C16H26Cl2N4O4Pt (P-1)
functional: r2SCAN+rVV10
closest H–O contact distance: 1.01 Å
closest H–C contact distance: 1.09 Å
closest N–O contact distance: 1.27 Å
closest N–C contact distance: 1.30 Å
closest N–Pt contact distance: 2.00 Å
closest Pt–Cl contact distance: 2.33 Å

Pd2MoTi3 (P-3m1)
functional: MACE-MPA-0 (machine-learned potential)
isotropic shear modulus μ (Hill approximation): 31.72 GPa
polycrystalline Young's modulus (Hill): 89.44 GPa
C11: 223.6 GPa
C12: 147.7 GPa
C13: 123.1 GPa
C33: 253.7 GPa